Formula & Symmetry & Case & Method & Result & observed \\
\hline
Ti2AlB6 & P6/mmm & - & PBE & D_calc 4.07 g cm⁻³; formation energy ΔEcp relative to the most competing phases 37 meV atom⁻¹; cohesive energy of the solid 6.41 eV atom⁻¹; DOS(EF) 0.21 per eV per atom & - \\
rock salt lead selenide & Fm-3m, no. 225 & +0.75% biaxial strain in the (001) plane & PBE & computed direct band gap 0.356 eV & unstrained PbSe (rocksalt, Fm-3m): smallest direct gap 0.29 eV (300 K) \\
B2 CoGa & Pm-3m, no. 221 & - & r2SCAN & λ 0.113; electronic mean free path ℓ at 300 K 36.31 nm & - \\
RbYS2 & R-3m & - & PBEsol & hole effective mass (harmonic mean over directions) 0.540 m0; shear modulus (VRH average) 28.84 GPa; modulus of elasticity (Hill average) 71.71 GPa; elastic constant C11 90.31 GPa; elastic constant C12 24.88 GPa & - \\